Calculated properties

According to GFN1-xTB (tight binding), Ga3P2As [C222] has a cell volume V of 550.4 Å³, a number of atoms in the cell of 24 and a volume per atom of 22.93 Å³.